First-principles data

intermetallic Nb6WPt (I4/mmm, #139) | r2SCAN | energy above the hull (EAH): 92 meV/atom | cohesive energy (E_coh): 6.70 eV per atom | N(EF): 0.73 per eV per atom | bare electronic specific heat coefficient γ: 13.68 mJ/(mol K²) | volumetric mass density: 11.21 g/cm³ | formation enthalpy with spin-orbit coupling: -0.167 eV per atom